Re₂AgB₃ (P3̄m1, trigonal); r2SCAN+rVV10; magnetic moment per formula unit 0.00 μB
BaSr₃Ni₂O₈ (Amm2, orthorhombic); PBEsol (remark: another spin order may be lower); magnetic moment per formula unit 1.30 μB